## RhPS (P213, no. 198)
r²SCAN results
conventional cell volume (12 atoms): 181.8 Å³

## Be2Hg2ZnS5 (I-4m2, no. 119)
r²SCAN results
conventional cell volume (20 atoms): 391.5 Å³
volume per atom: 19.58 Å³

## Co5Ni2Ge4 (P3m1, no. 156)
r²SCAN results
conventional cell volume: 134.2 Å³
number of formula units Z: 1

## CoFe (Cmmm, no. 65)
SevenNet-0 (machine-learned potential) results
remark: doubtful: it relaxed to a cell whose proportions differ from the given one's by over 8%
conventional cell volume (Z = 2): 45.33 Å³

## B2NAs (P-4m2, no. 115)
LDA results
conventional cell volume (4 atoms): 37.09 Å³

## Hg7S2Se3Te2 (R3m, no. 160)
PET-OMAD-S (machine-learned potential) results
conventional cell volume (hexagonal axes): 1234 Å³
number of formula units Z: 3
volume per atom: 29.39 Å³

## W3Rh (Fm-3m, no. 225)
BEEF-vdW results
conventional cell volume (Z = 4): 253.9 Å³

## BiPO4 (Pbcn)
PET-OMat-S (machine-learned potential) results
conventional cell volume: 301.2 Å³
number of formula units Z: 4

## Ca2MgTl4Al2 (P1, no. 1)
PET-OMAD-S (machine-learned potential) results
conventional cell volume: 221.0 Å³
number of formula units Z: 1

## Ba2As (I4/mmm)
r²SCAN results
conventional cell volume: 455.6 Å³
number of atoms in the cell: 12
volume per atom: 37.96 Å³

## Zr2NbC2 (C2/m, no. 12)
r²SCAN results
conventional cell volume (20 atoms): 297.0 Å³

## InGaAl2O6 (P-3m1)
LDA results
conventional cell volume: 100.3 Å³
number of atoms in the cell: 10
volume per atom: 10.03 Å³

## CsK4H5 (C2/m, no. 12)
GGA-PBEsol results
conventional cell volume: 475.4 Å³
number of formula units Z: 2

## In2AlAs2Sb (Imm2)
r²SCAN results
conventional cell volume: 343.8 Å³
number of atoms in the cell: 12

## Fe2NiV6O18 (P-1, no. 2)
PBE+U results
conventional cell volume: 319.1 Å³
number of atoms in the cell: 27

## IrRh3 (Pmmm)
GGA-PBEsol results
conventional cell volume: 54.52 Å³
number of formula units Z: 1
volume per atom: 13.63 Å³

## AuNiO2 (P63/mmc, no. 194)
GGA-PBEsol results
conventional cell volume (8 atoms): 89.19 Å³
volume per atom: 11.15 Å³

## ordered NbSe0.5S0.5 (Pmm2, no. 25)
PET-OMAD-S (machine-learned potential) results
conventional cell volume: 64.96 Å³
number of atoms in the cell: 4
volume per atom: 16.24 Å³

## AlB4As5 (R3m)
PBEsol+D4 results
conventional cell volume (hexagonal axes, Z = 3): 445.7 Å³

## CsRb3K2I6 (C2/m)
r2SCAN+rVV10 results
conventional cell volume: 1156 Å³
number of formula units Z: 2

## TiCr2Ga6 (C222, no. 21)
SevenNet-l3i5 (machine-learned potential) results
conventional cell volume: 270.2 Å³
number of atoms in the cell: 18
volume per atom: 15.01 Å³

## TiNbPt6 (P4/mmm, no. 123)
mBEEF results
conventional cell volume: 118.7 Å³
number of formula units Z: 1

## TaSbS5 (I4mm)
MACE-MPA-0 (machine-learned potential) results
conventional cell volume (Z = 2): 496.5 Å³

## ordered Cd0.6Hg0.4Se (I-4m2, no. 119)
MS1 results
conventional cell volume: 585.8 Å³
number of atoms in the cell: 20